Simulation summary

## ZrIr6Zn5 (space group Cmmm)
r²SCAN results
field gradient Vzz (Zr): 0.68 ×10²¹ V/m²
field gradient's asymmetry (Zr): 0.52
quadrupole coupling size (Zr): 2.88 MHz
highest NQR line (Zr): 0.824 MHz

## Ti2MnIr2CuGa2 (space group P-4m2)
r²SCAN results
field gradient Vzz (Ga): -3.44 ×10²¹ V/m²
field gradient's asymmetry (Ga): 0.42
quadrupole coupling size (Ga): 14.2 MHz
highest NQR line (Ga): 7.31 MHz

## Sr2AuZn3Ge4 (space group P-4m2)
r²SCAN results
field gradient Vzz (Sr): 0.98 ×10²¹ V/m²
field gradient's asymmetry (Sr): 0.78
quadrupole coupling size (Sr): 7.21 MHz
highest NQR line (Sr): 1.14 MHz

## Tl3Cd2MnF9 (space group P-3m1)
r2SCAN+U results
field gradient Vzz (Cd): -0.128 ×10²¹ V/m²
field gradient's asymmetry (Cd): 0.10
field gradient Vzz (Mn): 0.145 ×10²¹ V/m²
field gradient's asymmetry (Mn): 0.07
quadrupole coupling size (Mn): 1.16 MHz
highest NQR line (Mn): 0.346 MHz

## C18H15F4IrNO (space group P-1)
r2SCAN+rVV10 results
field gradient Vzz (N): -8.18 ×10²¹ V/m²
field gradient's asymmetry (N): 0.27
quadrupole coupling size (N): 4.04 MHz
highest NQR line (N): 3.31 MHz
field gradient Vzz (O): -1.88 ×10²¹ V/m²

## Ti2Nb3Zn2 (space group C2/m)
r²SCAN results
field gradient Vzz (Ti): -2.11 ×10²¹ V/m²
field gradient's asymmetry (Ti): 0.09
quadrupole coupling size (Ti): 12.6 MHz
highest NQR line (Ti): 2.70 MHz
field gradient Vzz (Zn): 3.72 ×10²¹ V/m²
field gradient's asymmetry (Zn): 0.56

## TiTa5 (space group P21/m)
r²SCAN results
field gradient Vzz (Ti): -0.48 ×10²¹ V/m²
field gradient's asymmetry (Ti): 0.33
quadrupole coupling size (Ti): 2.87 MHz
highest NQR line (Ti): 0.609 MHz

## MgMnBr4 (space group P2/m)
r2SCAN+U+rVV10 results
field gradient Vzz (Mg): 0.098 ×10²¹ V/m²
field gradient's asymmetry (Mg): 0.57
quadrupole coupling size (Mg): 0.471 MHz
highest NQR line (Mg): 0.134 MHz
field gradient Vzz (Mn): 0.37 ×10²¹ V/m²
field gradient's asymmetry (Mn): 0.38

## ZnSb2F8 (space group C2/m)
r2SCAN+rVV10 results
field gradient Vzz (Zn): 2.23 ×10²¹ V/m²
field gradient's asymmetry (Zn): 0.37
quadrupole coupling size (Zn): 6.57 MHz
highest NQR line (Zn): 1.92 MHz
field gradient Vzz (Sb): -29.8 ×10²¹ V/m²
field gradient's asymmetry (Sb): 0.16

## Rh2HfIn (space group I4/mmm)
r²SCAN results
field gradient Vzz (Rh): 0.35 ×10²¹ V/m²
field gradient's asymmetry (Rh): 0.00
field gradient Vzz (Hf): -2.70 ×10²¹ V/m²
field gradient's asymmetry (Hf): 0.00
quadrupole coupling size (Hf): 220 MHz
highest NQR line (Hf): 47.2 MHz

## VAl8 (space group I4/mmm)
r²SCAN results
field gradient Vzz (V): 1.87 ×10²¹ V/m²
field gradient's asymmetry (V): 0.29
quadrupole coupling size (V): 2.35 MHz
highest NQR line (V): 0.500 MHz

## Ta3NbPt (space group P21/m)
r²SCAN results
field gradient Vzz (Nb): 5.32 ×10²¹ V/m²
field gradient's asymmetry (Nb): 0.52
quadrupole coupling size (Nb): 41.2 MHz
highest NQR line (Nb): 6.71 MHz

## RbTlHfBr6 (space group P-31c)
r2SCAN+rVV10 results
field gradient Vzz (Hf): 0.23 ×10²¹ V/m²
field gradient's asymmetry (Hf): 0.00
quadrupole coupling size (Hf): 18.6 MHz
highest NQR line (Hf): 3.99 MHz
field gradient Vzz (Br): 14.4 ×10²¹ V/m²
field gradient's asymmetry (Br): 0.49

## SrAg2SiSe4 (space group I222)
r2SCAN+rVV10 results
field gradient Vzz (Ag): -10.9 ×10²¹ V/m²
field gradient's asymmetry (Ag): 0.89
field gradient Vzz (Sr): -2.82 ×10²¹ V/m²
field gradient's asymmetry (Sr): 0.05
quadrupole coupling size (Sr): 20.8 MHz
highest NQR line (Sr): 3.47 MHz

## PdAu2In2 (space group R-3m)
r²SCAN results
field gradient Vzz (Pd): -2.71 ×10²¹ V/m²
field gradient's asymmetry (Pd): 0.00
quadrupole coupling size (Pd): 43.2 MHz
highest NQR line (Pd): 13.0 MHz
field gradient Vzz (In): 7.31 ×10²¹ V/m²
field gradient's asymmetry (In): 0.00

## C2H9N2O5PTi (space group P21/c)
r2SCAN+U+rVV10 results
field gradient Vzz (Ti): -8.51 ×10²¹ V/m²
field gradient's asymmetry (Ti): 0.37
quadrupole coupling size (Ti): 50.8 MHz
highest NQR line (Ti): 10.7 MHz
field gradient Vzz (P): -1.24 ×10²¹ V/m²
field gradient's asymmetry (P): 0.17

## TlPaI6 (space group C2/m)
r2SCAN+rVV10 results
field gradient Vzz (Tl): -6.34 ×10²¹ V/m²
field gradient's asymmetry (Tl): 0.85
field gradient Vzz (Pa): 1.39 ×10²¹ V/m²
field gradient's asymmetry (Pa): 0.14

## K2CdI4 (space group P21/m)
r2SCAN+rVV10 results
field gradient Vzz (Cd): 2.47 ×10²¹ V/m²
field gradient's asymmetry (Cd): 0.09

## ScRuZn2 (space group I4/mmm)
r²SCAN results
field gradient Vzz (Sc): 4.02 ×10²¹ V/m²
field gradient's asymmetry (Sc): 0.00
quadrupole coupling size (Sc): 21.4 MHz
highest NQR line (Sc): 4.58 MHz
field gradient Vzz (Ru): -10.3 ×10²¹ V/m²
field gradient's asymmetry (Ru): 0.00

## NaSrMg2F7 (space group Imma)
r²SCAN results
field gradient Vzz (Na): -1.91 ×10²¹ V/m²
field gradient's asymmetry (Na): 0.19
quadrupole coupling size (Na): 4.80 MHz
highest NQR line (Na): 2.41 MHz
field gradient Vzz (Sr): -5.69 ×10²¹ V/m²
field gradient's asymmetry (Sr): 0.46

## TmCuPb (space group P63mc)
r²SCAN results
field gradient Vzz (Cu): -0.36 ×10²¹ V/m²
field gradient's asymmetry (Cu): 0.00
quadrupole coupling size (Cu): 1.94 MHz
highest NQR line (Cu): 0.969 MHz
field gradient Vzz (Pb): 14.2 ×10²¹ V/m²
field gradient's asymmetry (Pb): 0.00

## NaTlBeI4 (space group P21/m)
r2SCAN+rVV10 results
field gradient Vzz (Be): -0.032 ×10²¹ V/m²
field gradient's asymmetry (Be): 0.61
quadrupole coupling size (Be): 0.040 MHz
highest NQR line (Be): 0.021 MHz

## CuMgVO4 (space group Cmcm)
r²SCAN results
field gradient Vzz (Cu): -5.80 ×10²¹ V/m²
field gradient's asymmetry (Cu): 0.85
quadrupole coupling size (Cu): 30.9 MHz
highest NQR line (Cu): 17.2 MHz
field gradient Vzz (Mg): -0.33 ×10²¹ V/m²
field gradient's asymmetry (Mg): 0.51

## HfAu5 (space group C2/m)
r²SCAN results
field gradient Vzz (Hf): 8.20 ×10²¹ V/m²
field gradient's asymmetry (Hf): 0.47
quadrupole coupling size (Hf): 668 MHz
highest NQR line (Hf): 140 MHz